First-principles data

Ti4CuO2 (#12), double counting: following, bands: r2scan, kelvin: 600, wavelength: 5000 by r2SCAN+DMFT at 600 K with no U on the anions, paramagnetic, from the conductivity under 0.5 eV -> DMFT plasma energy from the partial conductivity sum rule with a cutoff of 0.5 eV 3.39 eV